Simulation summary

[r²SCAN] Ag₈SF₆ (#148): ε_∞ = 5.96, ε_0 − ε_∞ = 6.14, real part of the refractive index = 2.44, optical birefringence = 0.048, R (below E_g) = 0.175, α_el = 35.5 Å³ per formula unit